* RbBi₅Nb₄O₁₈ (No. 8): HSE06 computed band gap 3.96 eV
* C₁₂H₁₄Cl₄N₂Pt (No. 2): HSE06 computed band gap 3.29 eV
* C₁₇H₁₂MnNO₄ (No. 2): HSE06 computed band gap 3.34 eV
* NbWPtCu (No. 25), at 8 GPa: optB88-vdW computed band gap 0.00 eV
* LaGeNbO6 (P-31c): PBEsol computed band gap 3.12 eV
* Tl₂ErInI₆ (No. 146): HSE06 (remark: 4f levels left out) computed band gap 3.16 eV
* BaGd₂Se₄ (No. 62): HSE06 computed band gap 2.08 eV
* K₂Zn(SO₄)₂ (No. 14): HSE06 computed band gap 6.68 eV